Simulation summary

HfGeTe4 (Cmc21, orthorhombic) was studied in r²SCAN, where its average ion-clamped dielectric constant equals 13.30, its average total dielectric constant (electronic + ionic) equals 16.4, its average polar optical phonon energy ħω_po equals 16 meV and its mean phonon frequency equals 15 meV. Within r²SCAN+SOC, CoYAs2 (P4/nmm, tetragonal) is found to have a m_orb(Co) for M ∥ a of 0.020 μB. Within r²SCAN, MnNbSi (P4/nmm, tetragonal) is found to have an absorption cross section per unit volume of a small sphere in water from 400 to 700 nm of 12 μm²/μm³ and an absorption cross section per unit volume of a small sphere in water from 700 to 1350 nm of 4.8 μm²/μm³. WHfMn2O8 (Cmmm, orthorhombic) was studied in r²SCAN+U, where its vib. free energy (50 K) equals 70 meV atom⁻¹, its vib. free energy (100 K) equals 68 meV atom⁻¹, its vib. free energy (200 K) equals 60 meV atom⁻¹, its vib. free energy (298 K) equals 44 meV atom⁻¹, its vib. free energy (600 K) equals -39 meV atom⁻¹ and its vib. free energy (1000 K) equals -205 meV atom⁻¹.